At the SevenNet-l3i5 (machine-learned potential) level, Sc3Se2Te2 (C2/m) shows a lowest ω_opt(Γ) (< 0 if imaginary) of 63.44 cm^-1. According to HISS, AuPd3 (I4/mmm) (under an applied pressure of 8 GPa) (remark: doubtful: it relaxed to a cell whose proportions differ from the given one's by over 8%) has a lowest ω_opt(Γ) (< 0 if imaginary) of 130.4 cm^-1. According to r²SCAN, KAuO2 (potassium aurate) (Cmcm) (-0.75% (001) biaxial strain) has a lowest ω_opt(Γ) (< 0 if imaginary) of 79.40 cm^-1, an orientationally averaged electronic relative permittivity ε_r,∞ of 3.521 and a static refractive index n(0) averaged over directions of 1.877. According to GGA-PBEsol, Al2In3P5 (I-4m2) (+1% (001) biaxial strain) has a lowest ω_opt(Γ) (< 0 if imaginary) of 56.44 cm^-1. At the HSE06+D3(BJ) level, H3F2 (P1) (under an applied pressure of 4.5 GPa) shows a lowest ω_opt(Γ) (< 0 if imaginary) of 55.57 cm^-1. According to GGA-PBEsol, NbZrN2 (Pmma) has a lowest ω_opt(Γ) (< 0 if imaginary) of 152.3 cm^-1, a total EPC strength λ of 0.472 and an electron MFP at room temperature of 5.071 nm. At the r²SCAN level, ThNBr (thorium nitride bromide) (P4/nmm) (-0.5% (001) biaxial strain) shows a lowest ω_opt(Γ) (< 0 if imaginary) of 70.32 cm^-1. According to HISS, inverse perovskite InSc3N (-2.4% uniaxial deformation along [110]) has a lowest ω_opt(Γ) (< 0 if imaginary) of 158.4 cm^-1. According to GGA-PBEsol, ZrTl2Cl4IBr (Cm) has a lowest ω_opt(Γ) (< 0 if imaginary) of 21.91 cm^-1, an orientationally averaged electronic relative permittivity ε_r,∞ of 4.556 and a static refractive index n(0) averaged over directions of 2.134. At the SevenNet-0 (machine-learned potential) level, Mo3PtNi2 (Cmmm) (remark: doubtful: it relaxed to a cell whose proportions differ from the given one's by over 8%) shows a lowest ω_opt(Γ) (< 0 if imaginary) of 82.17 cm^-1. According to GGA-PBEsol, CsNbO3 (cesium niobate) (P4mm) has a lowest ω_opt(Γ) (< 0 if imaginary) of 88.64 cm^-1, an orientationally averaged electronic relative permittivity ε_r,∞ of 4.322, a static refractive index n(0) averaged over directions of 2.079 and an extraordinary minus ordinary refractive index of -0.299. According to HSE06+D3, C3S2 (carbon subsulfide) (Cmce) has a lowest ω_opt(Γ) (< 0 if imaginary) of 20.51 cm^-1. According to GGA-PBEsol, Ir3Te2 (R32) has a lowest ω_opt(Γ) (< 0 if imaginary) of 84.37 cm^-1. At the r2SCAN+D3(BJ) level, ZrSn2S4Se2 (P3m1) shows a lowest ω_opt(Γ) (< 0 if imaginary) of 21.16 cm^-1. According to optPBE-vdW, BC8 silicon has a lowest ω_opt(Γ) (< 0 if imaginary) of 166.6 cm^-1. According to HISS, Mo2GeSn (R-3m) has a lowest ω_opt(Γ) (< 0 if imaginary) of -72.91 cm^-1. At the MACE-MPA-0 (machine-learned potential) level, Mo2Ru4CuAl (R-3m) shows a lowest ω_opt(Γ) (< 0 if imaginary) of 84.80 cm^-1. At the HSE level, SrMgHfPt2 (I-4m2) shows a lowest ω_opt(Γ) (< 0 if imaginary) of 93.71 cm^-1. According to r²SCAN, VGa3O7 (R3m) (+2% (11-20) biaxial strain) has a lowest ω_opt(Γ) (< 0 if imaginary) of 45.31 cm^-1, an orientationally averaged electronic relative permittivity ε_r,∞ of 3.911 and a static refractive index n(0) averaged over directions of 1.978. At the r²SCAN level, Ga5InP5Sb (P3m1) (-1.2% (0001) biaxial strain) shows a lowest ω_opt(Γ) (< 0 if imaginary) of 36.87 cm^-1. According to GGA-PBEsol, LaAuSi (P63/mmc) has a lowest ω_opt(Γ) (< 0 if imaginary) of -48.41 cm^-1. According to PET-OMat-S (machine-learned potential), GaCuPdBa (R3m) has a lowest ω_opt(Γ) (< 0 if imaginary) of 51.04 cm^-1. According to GGA-PBEsol, CaReF6 (R-3) (+2% biaxial strain in the (11-20) plane, other dimensions held) has a lowest ω_opt(Γ) (< 0 if imaginary) of 35.42 cm^-1. At the PET-OMat-S (machine-learned potential) level, InNi2Ta (Fm-3m) shows a lowest ω_opt(Γ) (< 0 if imaginary) of 132.8 cm^-1.